Computed values

Q: What does DFT-r2SCAN give for zincospiroffite (O8Te3Zn2)?
A: The conventional cell volume is 768.6 Å³ and the number of atoms in the cell is 52.

Task: estimate the PET-OMAD-S (machine-learned potential) result for Cu3Au-type Pt3Ti.
Answer: conventional cell volume (Z = 1) 59.20 Å³ and volume per atom 14.80 Å³

Task: estimate the DFT-PBEsol result for orthorhombic Cs2PdTe2 in Immm.
Answer: conventional cell volume (Z = 2) 371.6 Å³

Q: What does DFT-r2SCAN give for tetragonal AuSr4Zn in P4/mmm?
A: The conventional cell volume is 219.5 Å³ and the number of atoms in the cell is 6.

Task: estimate the MACE-MPA-0 (machine-learned potential) result for hexagonal HfN2W in P-6m2.
Answer: conventional cell volume (Z = 1) 43.37 Å³

Task: estimate the DFT-PBEsol result for orthorhombic Pb5Si2Sn in Amm2.
Answer: conventional cell volume 549.9 Å³ and number of formula units Z 2

Task: estimate the DFT-PBEsol result for Ti3AlC2 in P63/mmc.
Answer: conventional cell volume (12 atoms) 149.1 Å³ and volume per atom 12.43 Å³

Task: estimate the PET-OMAD-S+D3(BJ) (machine-learned potential) result for LiTaS3 in R3c.
Answer: conventional cell volume (hexagonal axes, Z = 6) 534.7 Å³